| compound | space group | case | theory | remark | result |
|---|---|---|---|---|---|
| tetragonal ZnGeAs2(101)/tetragonal ZnSnP2(101) junction, coincidence cell 3 | - | - | r2SCAN+rVV10 | - | ideal work of separation 1.86 J m-2; shortest interfacial contact distance 2.34 Å; interfacial dipole -0.05 eV |
| La2O5S2Ti2 | I4/mmm | - | HSE06+SOC | - | intrinsic electrical conductivity divided by the relaxation time at 900 K 3.5e-05 ×10¹⁸ per Ω m s |
| AgNbNi4 | F-43m | - | BEEF-vdW | - | formation enthalpy -0.1 eV atom⁻¹ |
| ZnC4H4S4 | C2 | - | GGA-PBEsol | without LO-TO splitting | highest phonon wavenumber at q = 0 (without LO–TO splitting) 2970 cm^-1 |
| KPt2Se3 | R-3m | electron carriers | r2SCAN+SOC | The undoped crystal's own electrons and holes change the coefficient by 10 μV/K or more up to 10¹⁸ per cm³ at 900 K, and the second set's often at heavier doping and lower temperature too. Those values hang on the gap, and on giving electrons and holes the same relaxation time. r2SCAN usually makes a gap too narrow. HSE06 gives these bands a gap of 1.44 eV | (S²σ/τ)_max at T = 300 K 8.3 ×10¹⁰ W/(m K² s); (S²σ/τ)_max at T = 600 K 22 ×10¹⁰ W/(m K² s); (S²σ/τ)_max at T = 900 K 37 ×10¹⁰ W/(m K² s) |
| scheelite-type CaMoO4 | - | - | r²SCAN | - | closest Mo–O contact distance 1.78 Å; closest Ca–O contact distance 2.44 Å |
| BaSb2Sr2 | P-3m1 | at 600 K | r2SCAN+rVV10 | - | upper cut-off frequency enclosing 50% of the integrated spectral thermal conductivity κ(ω) 35 cm^-1; upper cut-off frequency enclosing 90% of the integrated spectral thermal conductivity κ(ω) 75 cm^-1 |
| C16H16N4O4 | P-1 | - | r2SCAN+rVV10 shifted to the HSE06 gap | - | direct-transition absorption onset at α = 1 × 10⁴ cm⁻¹ 3.70 eV; calculated absorption threshold measured from the band-gap energy 0.09 eV; direct-transition absorption onset at α = 10 × 10⁴ cm⁻¹ 4.02 eV; absorption coefficient at 589 nm from direct transitions 0.00 per μm; theoretical maximum power conversion efficiency of a 0.5 μm thick solar cell from direct absorption 0.6 % |